Computed values

According to AM05, NiAs-type ScTe [P63/mmc] has a unit cell volume of 98.53 Å³ and a number of formula units Z of 2.
According to revPBE, tetragonal Ge₃Sn [P4̄m2] has a unit cell volume of 113.3 Å³, a number of formula units Z of 1 and a volume per atom of 28.33 Å³.
At the r²SCAN level, β-PtAl shows a unit cell volume of 28.81 Å³ and a number of atoms in the cell of 2.
According to HSE06, rhombohedral La₂Ir₃Ge [R3̄m] has a unit cell volume (hexagonal axes, 18 atoms) of 341.0 Å³.
At the rVV10 level, monoclinic Si₆H₂₂N₂O₆P₂ [P2₁/c] shows a unit cell volume (76 atoms) of 917.1 Å³.
According to LDA, trigonal Ti₂C [P3̄m1] has a unit cell volume (3 atoms) of 37.74 Å³ and a volume per atom of 12.58 Å³.
At the r2SCAN+D3(BJ) level, triclinic C₁₂H₄Sb₂Se₂ [P1̄] shows a unit cell volume (Z = 2) of 550.6 Å³.
According to PBEsol, cubic Co₃NiH₄ [Pm3̄m] has a unit cell volume of 49.21 Å³ and a number of atoms in the cell of 8.
At the r2SCAN+SOC level, tetragonal Rh₂MgIn [P4/mmm] shows a unit cell volume (4 atoms) of 62.44 Å³.
At the PBEsol level, cubic BaAlO₃ [Pm3̄m] shows a unit cell volume of 59.47 Å³ and a number of formula units Z of 1.
According to r²SCAN, monoclinic GaAlNAs [Cc] has a unit cell volume of 253.4 Å³, a number of formula units Z of 4 and a volume per atom of 15.84 Å³.
At the r²SCAN level, orthorhombic FrCuF₃ [C222₁] shows a unit cell volume (40 atoms) of 717.2 Å³.